{"compound": "Sn2S3Te", "space_group": "P-3m1", "method": "optPBE-vdW", "volume of the unit cell [Å³]": 322.9, "number of atoms in the cell": 12, "volume per atom [Å³]": 26.91}
{"compound": "CsPO3 (cesium metaphosphate)", "space_group": "Pnma", "method": "r2SCAN meta-GGA", "cell volume V (Z = 4) [Å³]": 396.6, "volume per atom [Å³]": 19.83}
{"compound": "AgInOS", "space_group": "P3m1", "method": "MACE-MPA-0 (machine-learned potential)", "remark": "doubtful: it relaxed to a cell whose proportions differ from the given one's by over 8%", "cell volume [Å³]": 81.54, "number of atoms in the cell": 4, "volume per atom [Å³]": 20.38}
{"compound": "Si3Sn", "space_group": "P-4m2", "method": "r2SCAN meta-GGA", "cell volume V [Å³]": 93.71, "number of atoms in the cell": 4}
{"compound": "Mg2Cu", "space_group": "P6_3/mmc", "method": "DFT (PBEsol)", "unit-cell volume [Å³]": 103.4, "number of atoms in the cell": 6, "volume per atom [Å³]": 17.23}
{"compound": "face-centered cubic ruthenium metal", "method": "DFT (PBE)", "volume of the conventional unit cell (4 atoms) [Å³]": 55.36}
{"compound": "LaNaS2", "space_group": "R3m", "method": "r2SCAN meta-GGA", "unit-cell volume (hexagonal axes) [Å³]": 317.0, "number of formula units Z": 3}
{"compound": "In4Ga2Al2Sb3As5", "space_group": "Cm", "method": "DFT (PBE)", "conventional cell volume [Å³]": 926.6, "number of atoms in the cell": 32, "volume per atom [Å³]": 28.96}
{"compound": "Nb3Si2", "space_group": "P4/mbm", "method": "DFT (PBEsol)", "unit cell volume (10 atoms) [Å³]": 155.9}
{"compound": "Ti8C2N3", "space_group": "C2/m", "method": "GFN1-xTB (tight binding)", "cell volume V (Z = 2) [Å³]": 299.2}
{"compound": "Cd2C", "space_group": "Fm-3m", "method": "AM05", "conventional cell volume [Å³]": 194.4, "number of formula units Z": 4, "volume per atom [Å³]": 16.20}
{"compound": "AuCoNi2Sn4", "space_group": "P2/m", "method": "DFT (PBEsol)", "unit cell volume (8 atoms) [Å³]": 143.3}
{"compound": "ScGa2AlN4", "space_group": "P-42m", "method": "PET-MAD-S 1.6 (machine-learned potential)", "cell volume (8 atoms) [Å³]": 95.02, "volume per atom [Å³]": 11.88}
{"compound": "WMoTe4", "space_group": "P-6m2", "method": "r2SCAN+rVV10", "unit cell volume [Å³]": 154.1, "number of formula units Z": 1}
{"compound": "zincblende SnGe", "method": "DFT (PBE)", "cell volume V [Å³]": 242.5, "number of formula units Z": 4}
{"compound": "In3GaN2As2", "space_group": "P-4m2", "method": "DFT (PBEsol)", "unit cell volume [Å³]": 318.0, "number of atoms in the cell": 16, "volume per atom [Å³]": 19.87}